LaMn3Ti4O12 in Im-3 | r2SCAN (remark: the magnetic order is undecided) | highest magnetic moment on any atom: 4.09 μB | saturation magnetisation μ_0M_s: 0.04 T | spin polarization ratio at the Fermi energy (absolute value): 26 % | energy change from FM to the most stable non-FM ordering: -5 meV per magnetic atom